DFT results

Q: What does HSE give for Sr3Te2Se [P-3m1]?
A: The electronic permittivity is 5.13, the refractive index is 2.27, the birefringence is 0.005, the reflectance below the gap is 0.150 and the electronic polarisability is 28.8 Å³ per formula unit.

Task: estimate the HSE06 with spin–orbit coupling result for conduction electrons in In4SiS4 [Cc].
Answer: Seebeck coefficient at 900 K (doping 1e+18 per cm³) -656 μV/K, Seebeck coefficient at 900 K (doping 1e+19 per cm³) -498 μV/K, Seebeck coefficient at 900 K (doping 1e+20 per cm³) -301 μV/K and Seebeck coefficient at 900 K (doping 1e+21 per cm³) -106 μV/K

Q: What does r²SCAN give for Mg4AgIn3 [P4/mmm]?
A: The states at the Fermi level per eV per atom of its element (Ag 4d) is 0.028, the states at the Fermi level per eV per atom of its element (In 5s) is 0.12 and the states at the Fermi level per eV per atom of its element (In 5p) is 0.42.

Task: estimate the r²SCANh result for ZnTa2O6 [Imm2].
Answer: computed least direct gap 4.33 eV and density 8.06 g/cm³
Experiment gives ZnTa2O6 (Pbcn) a band gap of 4.36 eV.

Task: estimate the r²SCAN result for Ba2PdPt4Ge3 [P-4m2].
Answer: energy of formation -0.72 eV per atom

Task: estimate the r²SCAN with HSE06 band edges result for a F substitutional on O (F_{O}) in orthorhombic BaTiO3 (Wyck. 4e, frac. coords 0.5 0.24 0.27, defect's lowest-energy growth limit) (remark: further charges may be stable; By its imaginary polar vibration the perfect crystal would distort at 0 K, and these numbers are for the undistorted form).
Answer: formation energy with Fermi level in mid gap -1.48 eV

Q: What does r²SCAN give for amorphous Fe55Co22B13Mo10 (remark: a learned potential made the glass; this method failed its lab check)?
A: The vibrational thermal conductivity at 300 K is 0.88 W/(m K).

Q: What does r²SCAN give for laurionite-type Pb(OH)Br?
A: The quadrupole coupling size (Br) is 35.4 MHz and the highest NQR line (Br) is 18.0 MHz.

Task: estimate the MACE-MPA-0 (machine-learned potential) result for Mn5Co [P-62m].
Answer: lowest optical phonon at the zone centre (negative if imaginary) 106.9 cm⁻¹

Task: estimate the r²SCAN result for ZrTaB3 [Cmcm].
Answer: mean interband ε2 from 800 to 2500 nm 34

Q: What does HSE give for Mg5In (10-10) [R32] (6.3-Å-thick slab)?
A: The computed band gap is 0.00 eV.

Q: What does r²SCAN with HSE06's shift give for Ge42Te37Sb21 glass (remark: a learned potential made the glass; this method failed a lab check: Tauc gap, between like materials)?
A: The computed Tauc gap is 0.227 eV.